Calculated properties

[revPBE] cubic ZrN: unit cell volume (Z = 4) = 98.09 Å³
[r²SCAN+U] Li3Mn2(P2O7)2 (P1, #1): unit cell volume = 269.1 Å³, number of atoms in the cell = 23
[optB88-vdW] GdCd4O(BO3)3 (Cm, #8): unit cell volume = 439.9 Å³, number of formula units Z = 2
[PBE] BaCuSbF (P4/nmm, #129): unit cell volume = 186.3 Å³, number of formula units Z = 2, volume per atom = 23.29 Å³
[PBEsol] wurtzite GaN (P63mc): unit cell volume (Z = 2) = 45.44 Å³
[PET-OMat-S (machine-learned potential)] CsTlSe (C2/m): unit cell volume = 525.2 Å³, number of atoms in the cell = 12
[r²SCAN+U] FeNbO4 (I-4m2, #119): unit cell volume (Z = 2) = 148.3 Å³
[HSE06+D3(BJ)] HfSn2S6 (P-3m1, #164): unit cell volume = 194.2 Å³, number of atoms in the cell = 9, volume per atom = 21.57 Å³
[r2SCAN] Lu2MnPt2 (Cmmm, #65): unit cell volume = 211.6 Å³, number of atoms in the cell = 10
[rev-vdW-DF2] CuSe (P6_3mc, #186): unit cell volume = 81.43 Å³, number of formula units Z = 2, volume per atom = 20.36 Å³
[r2SCAN] Co4Ga3Ge (R3, #146): unit cell volume (hexagonal axes, 24 atoms) = 292.1 Å³
[r²SCAN+U+rVV10] TlTiCl3 (C2/c, #15): unit cell volume (20 atoms) = 509.0 Å³